Calculated properties

When PdCoO$_{2}$(0001) grown on ZrRh$_{3}$(111) is calculated with r2SCAN+rVV10, the separation work is 5.15 J/m2, the shortest distance across the interface is 2.72 Å and the work function difference (PdCoO$_{2}$ minus ZrRh$_{3}$) is 0.114 eV.
We ran r2SCAN+rVV10 on InN(10-10) grown on AlInN$_{2}$(100) [wurtzite (11-20)] and found that its separation work is 1.74 J/m2, its shortest distance across the interface is 1.91 Å and its dipole-induced potential shift at the interface is -0.0988 eV.
We ran r2SCAN+rVV10 on Fm-3m Au(100) on Fm-3m LaS(100) and found that its separation work is 2.19 J/m2, its shortest distance across the interface is 3.22 Å and its work function difference (Au minus LaS) is 3.19 eV.
We ran r2SCAN+rVV10 on Pd(100) grown on Ba$_{3}$SiO$_{5}$(001) (remark: this method failed a lab check: work of separation) and found that its separation work is 1.17 J/m2.
We ran r2SCAN+rVV10 on ZrGeO$_{4}$(112) grown on hexagonal MoTe$_{2}$(0001) and found that its separation work is 0.440 J/m2, its shortest distance across the interface is 3.06 Å and its dipole-induced potential shift at the interface is 0.368 eV.
When TlBiTe$_{2}$(01-12) grown on GaAs(110), coincidence cell 3 is calculated with r2SCAN+rVV10, the separation work is 0.502 J/m2, the shortest distance across the interface is 2.68 Å and the dipole-induced potential shift at the interface is -0.548 eV.
We ran r2SCAN+rVV10 on V$_{2}$AlC(0001) grown on AlSb(110) (remark: this method failed a lab check: work of separation) and found that its separation work is 2.72 J/m2.
We ran r2SCAN+rVV10 on SrF$_{2}$(111) grown on Ba$_{2}$SnO$_{4}$(001) and found that its separation work is 0.38 J/m2, its shortest distance across the interface is 2.71 Å and its dipole-induced potential shift at the interface is 0.52 eV.
We ran r2SCAN+rVV10 on CaO(100) grown on YN(100), coincidence cell 2 and found that its separation work is 0.498 J/m2, its shortest distance across the interface is 2.61 Å and its dipole-induced potential shift at the interface is -0.517 eV.
When bilayer Cu$_{3}$Se$_{2}$O$_{6}$Cl$_{2}$ is calculated with r2SCAN+rVV10, the interfacial work of separation is 0.288 J/m2, the in-plane interlayer spring constant per unit area (k$_{∥}$) is 23.7 GPa/nm and the vertical gap between the layers' outermost atomic centres is 1.83 Å.
We ran r2SCAN+rVV10 on In(101) grown on AlInP$_{2}$(100) [zincblende (110)] (remark: this method failed a lab check: work of separation) and found that its separation work is 0.904 J/m2.
We ran r2SCAN+rVV10 on hexagonal YSi$_{2}$(10-10) grown on GdSb(100) and found that its separation work is 1.09 J/m2, its shortest distance across the interface is 2.68 Å and its work function difference (YSi$_{2}$ minus GdSb) is 0.425 eV.
When NbSb$_{2}$(001) grown on SiC(111)B [F-43m], coincidence cell 2 is calculated with r2SCAN+rVV10 (remark: this method failed a lab check: work of separation), the separation work is 3.33 J/m2.
We ran r2SCAN+rVV10 on SrF$_{2}$(111) grown on RbDyS$_{2}$(0001) and found that its separation work is 0.203 J/m2, its shortest distance across the interface is 3.00 Å and its dipole-induced potential shift at the interface is 0.529 eV.
We ran r2SCAN+rVV10 on KErS$_{2}$(0001) grown on hexagonal MoTe$_{2}$(0001) and found that its separation work is 0.212 J/m2, its shortest distance across the interface is 3.46 Å and its dipole-induced potential shift at the interface is -1.85 eV.
We ran r2SCAN+rVV10 on R-3c TeO3(01-12) on I-42d CuInSe2(101) and found that its separation work is 1.41 J/m2, its shortest distance across the interface is 1.79 Å and its dipole-induced potential shift at the interface is 3.17 eV.